Simulation summary

In the lab, InNaSi2O6 (C2/c) shows a density of 4.13 g/cm³ (pyroxene, calculated from X-ray cell). Calculations on InNaSi₂O₆ (C2/c, monoclinic) with r²SCAN+rVV10 yield a crystal density of 4.18 g/cm³, an energy relative to competing phases of -28 meV per atom and an E_coh of 5.74 eV per atom. With r²SCAN with HSE06 band edges, we obtain for a B vacancy (V(B)) in Ba₂MgB₂O₆ (R-3m, rhombohedral) (defect formation energy minimized over growth conditions) (remark: further charges may be stable) a ΔE_f(q = +2) with the Fermi energy at the VBM of 1.06 eV, a ΔE_f(q = +1) with the Fermi energy at the VBM of 1.49 eV, a ΔE_f(q = 0) with the Fermi energy at the VBM of 3.61 eV, a ΔE_f(q = -1) with the Fermi energy at the VBM of 5.68 eV, a ΔE_f(q = -2) with the Fermi energy at the VBM of 7.93 eV and a ΔE_f(q = -3) with the Fermi energy at the VBM of 10.62 eV. Calculations on glassy Al₂₆.₅Hf₆.₃Zr₆.₃Y₂.₉O₃₄.₇N₂₃.₂ with r²SCAN+rVV10 (remark: a learned potential made the glass) yield a volumetric mass density of 4.93 g/cm³. Calculations on Ca₂Ni₁₅Cu₂ intermetallic (R-3m, rhombohedral) with r2SCAN meta-GGA yield a shortest Ni–Ni bond length of 2.34 angstrom, a shortest Cu–Cu bond length of 2.37 angstrom and a shortest Ca–Cu distance of 2.92 angstrom. With r²SCAN+U, we obtain for hübnerite (WMnO₄) a per-atom electron population of the occupied Mn(3d) states of 5.1, an occupied Mn 3d band center relative to the valence band maximum of -2.17 eV, a per-atom electron population of the occupied W(5d) states of 3.0, an occupied W 5d band center relative to the valence band maximum of -5.27 eV, a per-atom electron population of the occupied O(2p) states of 4.9 and an occupied O 2p band center relative to the valence band maximum of -3.79 eV. With r2SCAN meta-GGA, we obtain for CaRu3B2 (P6/mmm) a site-averaged Ru spin moment (incl. induced contributions) of 0.55 μ_B. With r2SCAN meta-GGA, we obtain for Pd₃Cu₃Zn₂ intermetallic (Pmmm, orthorhombic) a real relative permittivity (n² − k²) at 633 nm of -8.7 and an imaginary part of the dielectric function at 633 nm of 17. With r2SCAN meta-GGA, we obtain for CuAg₄Au₄ intermetallic (I4/mmm, tetragonal) an enthalpy of formation of -0.04 eV per atom. Calculations on Mo2Sn2Se5S3 (Pm) with GGA-PBEsol (remark: doubtful: it includes the strain energy of another functional's geometry) yield a mixing energy relative to MoSnS₄ and MoSnSe₄ in the Pmmn structure of 1.708 meV per atom. Calculations on barium strontium ruthenium oxide (BaSrRu₂O₆) (I-42m, tetragonal) with GGA-PBEsol yield a mean density of states in a window of roughly ±0.2 eV centred on E_F of 0.532 states/eV per atom, a degree of spin polarisation around E_F of -11.61 % and a largest on-site spin moment of 0.929 μ_B. With DFT-LDA, we obtain for V₆NiSn intermetallic (Pm-3, cubic) (remark: doubtful: it includes the strain energy of another functional's geometry) an enthalpy of formation of -0.04 eV per atom. With r2SCAN meta-GGA, we obtain for Ru5Pt4 (I4/mmm) a mean atomic volume of 14.3 Å3/atom.